Au1 Br1 [P4$_2$/ncm] was studied in r²SCAN+D4, where its unit-cell volume (8 atoms) equals 223.2 Å³.
beta-GaAlO3 [C2/m] was studied in PBE, where its cell volume V equals 207.9 Å³ and its number of formula units Z equals 4.
Within HISS+SOC, LaSnC [P4/nmm] is found to have a cell volume V (Z = 2) of 142.8 Å³.
Cu3NbO4 [C2/c] was studied in r2SCAN, where its unit cell volume equals 2086 Å³ and its number of formula units Z equals 20.